Pd3Hg7 (Im-3m) | r2SCAN | incompressibility 68 GPa
RbKCl2 (Fm-3m) | PET-MAD-S 1.6 (machine-learned potential) | incompressibility 20 GPa [measured: K0.5Rb0.5Cl (alloy, rock salt, Fm-3m): bulk modulus = 16.9 GPa (300 K, adiabatic, from single-crystal constants, resonance)]
ScOI (C2/m) | r²SCAN+rVV10 | incompressibility 37 GPa
Ba2Ag3InBi4 (P-4m2) | r²SCAN+rVV10 | incompressibility 49 GPa
CaLaSi2Te6 (R3) | r²SCAN+rVV10 | incompressibility 24 GPa
VFe₂Rh (P4/mmm) | r2SCAN | incompressibility 180 GPa
MgSbAs (Pna2₁) | optPBE-vdW | incompressibility 36 GPa
Bi₂ZnPdO₆ (R3) | r2SCAN | incompressibility 116 GPa
LaNi₂BiC (Cmcm) | MACE-MPA-0 (machine-learned potential) | incompressibility 73 GPa
Sc₅Hf₅Si₆ (Amm2) | r2SCAN | incompressibility 111 GPa
SrCaMgIn (F-43m) | r2SCAN | incompressibility 29 GPa
Zr₃Ir₂In₃ (P6̄2m) | r2SCAN | incompressibility 136 GPa
Pt₅InTe₂ (I4/mmm) | r2SCAN | incompressibility 45 GPa
Lu₃SnC (Pm3̄m) | r2SCAN | incompressibility 97 GPa
Mg3Al2S6 (R3) | PET-OMAD-S (machine-learned potential) | incompressibility 38 GPa
gamma-uranium(VI) oxide (I4₁/amd) | r2SCAN | incompressibility 82 GPa
Ba2Cu2O5 (Pna21) | r2SCAN | incompressibility 45 GPa
AgTlGeF₆ (F4̄3m), at the lattice parameters of NaTlGeF₆ | PET-MAD-S 1.6 (machine-learned potential) | incompressibility 75 GPa
Cs₃LaLu₂S₆ (Cm) | PBEsol | incompressibility 44 GPa
Ti2CN4 (P-3m1) | PBEsol | incompressibility 185 GPa
Sc₃Ni₄Zn (R3̄m) | r2SCAN | incompressibility 124 GPa
MgMo3S4 (P-1) | r²SCAN+rVV10 | incompressibility 73 GPa
CaAuZn₂Al (Imm2) | r2SCAN | incompressibility 73 GPa
FeCo4Ni7 (P-1) | MEAM (force field) | incompressibility 195 GPa